First-principles data

## Zn$_2$Zr$_3$O (P4$_1$32), He interstitial
r2SCAN results
interstitial helium binding energy: -2.64 eV
effective volume of one added helium atom: 7.6 Å^3
total magnetic moment of the cell with one extra He atom relative to the pristine cell: -1.1 μB